DFT results

[PBEsol] rock-salt TaC (Fm-3m), at 5 GPa: total EPC strength λ = 0.727, electron mean free path (EMFP) at 300 K = 5.093 nm; vs experiment: TaC (Fm-3m) at ambient pressure: electron–phonon coupling constant = 0.62